Calculated properties

Ag2PbSe2 [P-3m1] by G₀W₀@r²SCAN -> theoretical band gap by G0W0 0.89 eV